LiSrZrAu [F-43m] | SCAN+rVV10 | unit cell volume: 367.0 Å³ | number of formula units Z: 4
SrHBr2 [Pm] | r2SCAN | unit cell volume (Z = 2): 213.1 Å³
Ga2SeTe2 [Imm2] | LDA | unit cell volume (10 atoms): 276.7 Å³
B1 C1 Ta4 [P2/m, no. 10] | r2SCAN | unit cell volume (6 atoms): 84.96 Å³ | volume per atom: 14.16 Å³
Ag2 Cu1 S1 Se3 Si1 [Cm, no. 8] | PET-OMat-S (machine-learned potential) | unit cell volume (16 atoms): 368.1 Å³
K1 La1 O6 Sn2 [P4/mmm, no. 123] | PBEsol | unit cell volume: 133.8 Å³ | number of formula units Z: 1
Al1 N2 Na1 Zn1 [P3m1, no. 156] | r²SCANh | unit cell volume (Z = 1): 59.20 Å³
Ge1 Si1 W1 [Cmmm, no. 65] | PET-OMAD-S (machine-learned potential) | unit cell volume (12 atoms): 169.7 Å³
Nb1 O6 Pb2 Sn1 [P4/mmm, no. 123] | SevenNet-l3i5 (machine-learned potential) | unit cell volume: 140.3 Å³ | number of atoms in the cell: 10 | volume per atom: 14.03 Å³
Au1 I3 Na1 [C2/m, no. 12] | PBEsol | unit cell volume: 696.8 Å³ | number of formula units Z: 4
Al8 Ir2 V1 [C2/m, no. 12] | r2SCAN | unit cell volume (22 atoms): 315.3 Å³
fluorite-type PtAl2 | EAM (force field) | unit cell volume: 202.7 Å³ | number of atoms in the cell: 12 | volume per atom: 16.90 Å³
Mn5 Ru1 [P-62m, no. 189] | PBEsol | unit cell volume (6 atoms): 65.25 Å³
Co2 Cu3 Ir2 Ni1 [P1, no. 1] | PBE | unit cell volume (16 atoms): 198.4 Å³ | volume per atom: 12.40 Å³
Hf2Zr2CN3 [Pmmm] | PET-MAD-S 1.6 (machine-learned potential) | unit cell volume: 97.03 Å³ | number of atoms in the cell: 8 | volume per atom: 12.13 Å³
ordered Si0.75Ge0.25O2 [C2, no. 5] | PBEsol | unit cell volume (24 atoms): 354.7 Å³
N2 Sn1 Zn1 [R3m, no. 160] | PET-MAD-S 1.6 (machine-learned potential) | unit cell volume (hexagonal axes, Z = 3): 162.8 Å³ | volume per atom: 13.57 Å³
SnGe2SeTe2 [Cm] | PBEsol | unit cell volume (12 atoms): 314.1 Å³ | volume per atom: 26.18 Å³
Co2 Ni1 Y1 [R-3m, no. 166] | r2SCAN | unit cell volume (hexagonal axes): 518.8 Å³ | number of formula units Z: 9
Ir1 Ru1 [C2/m, no. 12] | PET-MAD-S 1.6 (machine-learned potential) | unit cell volume: 111.3 Å³ | number of formula units Z: 4
Ag3 Nb1 S4 [I-42m, no. 121] | vdW-DF-cx | unit cell volume (16 atoms): 334.4 Å³
Cl10 Hf1 W3 [C2/m, no. 12] | r²SCAN+rVV10 | unit cell volume (56 atoms): 1570 Å³
Cu2 Ga1 In1 O16 W4 [C2, no. 5] | CHGNet 0.3.0 (machine-learned potential) | unit cell volume (48 atoms): 567.6 Å³
C1 Ca3 O5 [I4/mcm, no. 140] | r2SCAN | unit cell volume (36 atoms): 394.6 Å³ | volume per atom: 10.96 Å³